DFT results

[PBEsol] LaRhH6 (space group R-3m): entropy at 298.15 K = 106.40 J/(mol K)